DFT results

Formula  Symmetry  Method  Remark  Result
TiFeH  Pmma  GGA-PBEsol  -  cell volume 54.47 Å³; number of formula units Z 2
LiSiSe  P-3m1, #164  r2SCAN+rVV10  -  conventional cell volume (Z = 2) 122.9 Å³
SrLaZn3In  P3m1, #156  r²SCAN  -  cell volume V 153.6 Å³; number of formula units Z 1
CrB-type YGe  -  r²SCAN  -  volume of the unit cell 181.8 Å³; number of atoms in the cell 8
Ag2CdSiTe3Se  Cm  HSE06+D3  -  unit cell volume (16 atoms) 455.8 Å³
La2PdH2O2  I4/mmm  r²SCAN  -  cell volume 224.0 Å³; number of atoms in the cell 14; volume per atom 16.00 Å³
Li2CO3  C2/m, #12  MACE-MPA-0+D3(BJ) (machine-learned potential)  -  volume of the conventional unit cell 211.8 Å³; number of atoms in the cell 24
Cd2ZnBr6  P-31m  r²SCAN  -  unit-cell volume (Z = 1) 263.6 Å³
SrF2  P4/nmm, #129  GGA-PBEsol  -  volume of the unit cell 88.94 Å³; number of formula units Z 2
GeZrO3  P4mm, #99  MACE-MPA-0 (machine-learned potential)  -  cell volume (5 atoms) 73.24 Å³
cristobalite-type BAsO4  I-4  PET-OMAD-S (machine-learned potential)  -  cell volume (12 atoms) 139.5 Å³
Mo2CrSi6  C222, #21  r²SCAN  -  unit cell volume (Z = 2) 230.5 Å³
Ba2ZnGa3Ge4  P-4m2  r²SCAN  -  unit cell volume 226.0 Å³; number of formula units Z 1
Pt3In7  Im-3m, #229  SevenNet-0 (machine-learned potential)  -  volume of the conventional unit cell (40 atoms) 888.1 Å³
Cd5S4Se  Cm, #8  r²SCAN  -  unit cell volume 522.2 Å³; number of formula units Z 2
α-Na2CO3  -  PBEsol+D3  -  unit cell volume 143.3 Å³; number of formula units Z 2; volume per atom 11.94 Å³
LiScTiCoCu2Al3  Pm, #6  HSE  -  cell volume 131.4 Å³; number of formula units Z 1; volume per atom 14.60 Å³
NaMgF3  Pm-3m, #221  r2SCAN+rVV10  -  unit cell volume (5 atoms) 58.10 Å³
Ti2Mo  P4/mmm, #123  MACE-MPA-0 (machine-learned potential)  -  volume of the unit cell (Z = 2) 98.35 Å³
LaCuSi  P6_3/mmc, #194  r²SCAN  -  cell volume 129.1 Å³; number of atoms in the cell 6; volume per atom 21.51 Å³
ordered Zr0.5Ti0.5N  P4/mmm, #123  RPBE  -  conventional cell volume (4 atoms) 44.90 Å³
Ti2Pt9Zn  P4/mmm  r²SCAN  -  cell volume V 179.3 Å³; number of atoms in the cell 12; volume per atom 14.94 Å³
CaZn2GaAl  I-4m2  PET-OMAD-S (machine-learned potential)  -  conventional cell volume 184.3 Å³; number of formula units Z 2
Rb4Al3GaSi2Ge2  Imm2, #44  r²SCAN  doubtful: two programs disagree under PBEsol  volume of the conventional unit cell 730.9 Å³; number of formula units Z 2; volume per atom 30.46 Å³
Rb6NiHgBi4  Pmmn, #59  GGA-PBE  -  unit cell volume 1115 Å³; number of atoms in the cell 24
Ti4Fe3CoSb4  P-43m, #215  r²SCAN  -  volume of the conventional unit cell 211.0 Å³; number of formula units Z 1
Ba3Zr2HfO9  P4/mmm, #123  GGA-PBEsol  -  conventional cell volume 217.6 Å³; number of atoms in the cell 15
CrRu3  P63/mmc  GGA-PBEsol  -  unit cell volume 102.9 Å³; number of formula units Z 2; volume per atom 12.86 Å³
Sc2InGaN4  Cmmm, #65  GGA-PBE  -  unit-cell volume 185.0 Å³; number of formula units Z 2; volume per atom 11.57 Å³
monoclinic Pb3(PO4)2  C2/c  vdW-DF3-opt2  -  unit cell volume (Z = 4) 725.4 Å³
Ti6Nb3FeRu2  Cmmm, #65  r²SCAN  -  unit-cell volume (Z = 2) 376.9 Å³
Ti3Nb13  Amm2, #38  r²SCAN  -  unit cell volume 571.5 Å³; number of atoms in the cell 32